Computed values

In2STe (space group Ama2, #40) by WC → conventional cell volume 901.0 Å³, number of atoms in the cell 32
YScAlN3 (space group Imm2) by PET-OMat-S (machine-learned potential) → conventional cell volume (Z = 2) 141.0 Å³
chromium(II) orthosilicate (Cr2SiO4) (space group Fddd, #70) by r2SCAN+U → conventional cell volume 615.4 Å³, number of atoms in the cell 56, volume per atom 10.99 Å³
AlIn3N3P (space group P3m1, #156) by HISS+SOC → conventional cell volume 127.5 Å³, number of atoms in the cell 8, volume per atom 15.94 Å³
Al4Co5Mo2Ni (space group I4/mmm, #139) by OFR2 → conventional cell volume 280.4 Å³, number of atoms in the cell 24, volume per atom 11.68 Å³
CdRh2Sn (space group Fm-3m, #225) by PET-OMAD-S (machine-learned potential) → conventional cell volume 256.4 Å³, number of formula units Z 4, volume per atom 16.02 Å³
AlGaN5Sc2Y (space group Cm, #8) by DFT-PBEsol → conventional cell volume 221.3 Å³, number of atoms in the cell 20
K3LuO8V2 (space group P-3m1, #164) by DFT (r2SCAN) → conventional cell volume (14 atoms) 223.2 Å³
zircon-type scandium orthophosphate (space group I4_1/amd, #141) by PET-OMat-S (machine-learned potential) → conventional cell volume (24 atoms) 259.1 Å³
BrCs2I5U (space group I4mm, #107) by DFT (r2SCAN) → conventional cell volume 851.7 Å³, number of formula units Z 2
Fe6SbSi (space group P4/mmm, #123) by DFT-PBEsol → conventional cell volume 93.11 Å³, number of formula units Z 1
CeRh3 (space group Pm-3m, #221) by DFT-PBE → conventional cell volume (Z = 1) 66.96 Å³